Calculated properties

α-YSF by DFT (r2SCAN) => slope of Eg(T) at 300 K from lattice expansion alone 0.10 meV/K, band gap shift due to zero-point lattice expansion 18 meV, band gap shift at 300 K due to zero-point and thermal lattice expansion 38 meV
CuAu-ordered Ga0.5Al0.5As [P-4m2] by DFT (r2SCAN) => dE_g/dT at 300 K -0.36 meV/K, zero-point renormalisation (ZPR) of Eg -66 meV, ΔEg at 300 K relative to the static-lattice gap -137 meV, change in band gap from 0 to 300 K -71 meV, mean ε∞ 9.70
MgHfO3 [R3c] by DFT (r2SCAN) => dE_g/dT at 300 K -1.05 meV/K, zero-point renormalisation (ZPR) of Eg -659 meV, ΔEg at 300 K relative to the static-lattice gap -826 meV, change in band gap from 0 to 300 K -167 meV, mean ε∞ 3.80